Calculated properties

Compound, Space group, Method, Remark, Result
B2 YAu, -, PET-OMAD-S (machine-learned potential), -, unit cell volume (2 atoms) 44.64 Å³
trigonal In2Ga2S2TeSe, P31m, PBE+D3(BJ), -, volume of the conventional unit cell 641.6 Å³; number of formula units Z 3
Ag(TeO3)Cl, P-1, r2SCAN+rVV10, -, conventional cell volume 421.0 Å³; number of atoms in the cell 24; volume per atom 17.54 Å³
cubic TaF3Cl, Pm-3m, LDA, -, unit cell volume 63.28 Å³; number of atoms in the cell 5
orthorhombic Zr3SiC, Cmcm, r2SCAN, -, cell volume (20 atoms) 345.2 Å³
rhombohedral B2GaAl2P5, R3m, PET-MAD-S 1.6 (machine-learned potential), -, "unit cell volume (hexagonal axes, 30 atoms) 505.0 Å³"
cubic YF3 (yttrium fluoride), Pm-3m, PBE, -, unit cell volume (4 atoms) 83.79 Å³; volume per atom 20.95 Å³
orthorhombic NiRhIr, Imm2, r2SCAN, -, unit cell volume (6 atoms) 77.22 Å³
orthorhombic KSi2N3, Cmc21, r2SCAN, -, cell volume V (24 atoms) 268.6 Å³
trigonal TiWN, P3m1, PET-MAD-S 1.6 (machine-learned potential), -, unit-cell volume 36.02 Å³; number of atoms in the cell 3
tetragonal CrNb15O13, P4/nmm, r2SCAN, -, volume of the unit cell (58 atoms) 740.1 Å³
orthorhombic RuSbAs, Pmn21, r2SCAN, -, unit-cell volume 114.9 Å³; number of atoms in the cell 6
ThAu2InAl, P4/nmm, r2SCAN, -, volume of the unit cell 215.9 Å³; number of formula units Z 2
tetragonal HoOs2Ge2, I4/mmm, PBEsol, -, volume of the unit cell 174.7 Å³; number of formula units Z 2
tetragonal InGaAl2N4, P-42m, SevenNet-0 (machine-learned potential), -, cell volume V 97.59 Å³; number of formula units Z 1
triclinic ScGeNbO6, P-1, r2SCAN, -, volume of the unit cell 769.7 Å³; number of atoms in the cell 72
TaGeC2, P63mc, MACE-MPA-0 (machine-learned potential), doubtful: it relaxed to a cell whose proportions differ from the given one's by over 8%, unit cell volume (8 atoms) 105.8 Å³
rhombohedral ZrTa2Be2C4, R-3m, r2SCAN, -, cell volume (hexagonal axes) 273.5 Å³; number of atoms in the cell 27
NbSi4C5, I-4, GFN1-xTB (tight binding), -, cell volume 235.5 Å³; number of formula units Z 2
KSbO2, C2/c, r2SCAN, -, volume of the unit cell 301.6 Å³; number of formula units Z 4; volume per atom 18.85 Å³
monoclinic InAl5P2Sb4, Cm, PET-MAD-S 1.6 (machine-learned potential), -, unit cell volume 650.1 Å³; number of atoms in the cell 24; volume per atom 27.09 Å³
NSF3, Pnma, r2SCAN+D4, -, cell volume V 295.6 Å³; number of atoms in the cell 20; volume per atom 14.78 Å³
monoclinic K2SnSeTe, P21/m, LDA, -, cell volume V (Z = 2) 362.2 Å³
trigonal GaIn5N6, P3m1, GFN1-xTB (tight binding), -, unit cell volume 198.6 Å³; number of atoms in the cell 12; volume per atom 16.55 Å³
Sc7TiNb2N10, R-3m, r2SCAN, -, cell volume V (hexagonal axes) 653.4 Å³; number of atoms in the cell 60
trigonal BaZn2Sb2, P-3m1, PET-OMAD-S (machine-learned potential), -, cell volume 140.3 Å³; number of atoms in the cell 5
orthorhombic TaW, Pmm2, EAM (force field), -, unit cell volume (Z = 4) 139.2 Å³
Y2AlSi2, Immm, r2SCAN, -, unit cell volume (Z = 2) 203.5 Å³
rhombohedral MoSi4C5, R3m, MACE-MPA-0 (machine-learned potential), -, cell volume V (hexagonal axes) 327.7 Å³; number of formula units Z 3
1T-tin diselenide, P-3m1, rVV10, -, volume of the conventional unit cell 81.05 Å³; number of formula units Z 1; volume per atom 27.02 Å³
rhombohedral Zr2CO, R-3m, r2SCAN+rVV10, -, unit cell volume (hexagonal axes) 150.8 Å³; number of formula units Z 3
tetragonal SrMgZnAl2, I-4m2, r2SCAN, -, cell volume 232.0 Å³; number of atoms in the cell 10